First-principles data

Formula	Space group	Theory	Result
GeHfO4	P6_3mc	MACE-MPA-0+D3(BJ) (machine-learned potential)	conventional cell volume 304.8 Å³; number of atoms in the cell 12
CaMn3Si2	P6/mmm	r2SCAN	conventional cell volume 98.40 Å³; number of atoms in the cell 6; volume per atom 16.40 Å³
PbGeO4	Cmmm	SevenNet-0 (machine-learned potential)	conventional cell volume 145.1 Å³; number of formula units Z 2
Nb2In7C	R-3m	PBEsol	conventional cell volume (hexagonal axes) 637.8 Å³; number of atoms in the cell 30
SnPtS2Se2	Cm	rev-vdW-DF2	conventional cell volume (Z = 2) 269.6 Å³; volume per atom 22.47 Å³
V2ON	P4/mmm	LDA	conventional cell volume 33.67 Å³; number of formula units Z 1; volume per atom 8.418 Å³
NaYPd10	P6/mmm	SevenNet-l3i5 (machine-learned potential)	conventional cell volume (12 atoms) 220.6 Å³; volume per atom 18.38 Å³
Ag3BiFe4O12	Im-3	r2SCAN	conventional cell volume (Z = 2) 433.2 Å³
Mn3Co4CdO12	Im-3	PBE+U	conventional cell volume (Z = 2) 396.0 Å³
V6PN2	P312	LDA	conventional cell volume (9 atoms) 101.2 Å³
BaMgS2O8	R-3	SevenNet-0+D3(BJ) (machine-learned potential)	conventional cell volume (hexagonal axes, 36 atoms) 459.6 Å³
cubic stannous tungstate	-	r2SCANh	conventional cell volume (Z = 4) 399.1 Å³
Cr2V5O8	C2/m	r2SCAN+U	conventional cell volume (Z = 2) 311.1 Å³
Cr2In	I4/mmm	PET-OMat-S (machine-learned potential)	conventional cell volume (6 atoms) 88.90 Å³
Cd4HgS5	R3m	PW91	conventional cell volume (hexagonal axes) 789.6 Å³; number of formula units Z 3
Cs2MgCl4	I4/mmm	PET-MAD-S 1.6 (machine-learned potential)	conventional cell volume (14 atoms) 439.7 Å³; volume per atom 31.41 Å³
Ag2AlBS4	I-4	r2SCAN	conventional cell volume (16 atoms) 297.9 Å³; volume per atom 18.62 Å³
PbZnSe2	I-42d	LDA	conventional cell volume (16 atoms) 391.0 Å³
Ca2LaNi	P4mm	PBEsol	conventional cell volume (4 atoms) 117.5 Å³; volume per atom 29.37 Å³
BiZn2O2(PO4)	Pnma	r2SCAN+rVV10	conventional cell volume 484.4 Å³; number of formula units Z 4
half-Heusler HfPdSn	F-43m	HSE06+D3	conventional cell volume 242.3 Å³; number of atoms in the cell 12
Rb2LiAlF6	P-3m1	HSE06	conventional cell volume (Z = 1) 152.4 Å³
Zr6P2N	P-62m	r2SCAN	conventional cell volume (9 atoms) 156.7 Å³
Nb3Mo3CuAl	Pmm2	r2SCAN	conventional cell volume (Z = 1) 127.1 Å³
ScInO3	R-3	r2SCAN	conventional cell volume (hexagonal axes, Z = 6) 366.3 Å³
CdAsP	Pna2_1	r2SCAN	conventional cell volume (Z = 4) 306.5 Å³; volume per atom 25.54 Å³
Hf3ZrO8	Amm2	PBEsol	conventional cell volume 263.7 Å³; number of atoms in the cell 24
SnSi2	I-4m2	PET-OMat-S (machine-learned potential)	conventional cell volume (Z = 4) 301.4 Å³
ThCu5Sb3	P2_1/m	r2SCAN+rVV10	conventional cell volume 675.4 Å³; number of formula units Z 4; volume per atom 18.76 Å³
Sn3PbSe4	Pm-3m	PBEsol	conventional cell volume 213.2 Å³; number of formula units Z 1; volume per atom 26.64 Å³
Hf2InC MAX phase	P63/mmc	HSE06+D3	conventional cell volume 135.8 Å³; number of formula units Z 2; volume per atom 16.98 Å³
Zr2AgIn	P4/mmm	PBEsol	conventional cell volume (4 atoms) 80.60 Å³